Calculated properties

Task: estimate the DFT-r2SCAN result for Yb3As2 (R-3).
Answer: magnetic moment 0.04 μB per formula unit

Task: estimate the DFT-r2SCAN result for Th4Re3Tc3Al2 (P-6m2).
Answer: magnetic moment 0.00 μB/formula unit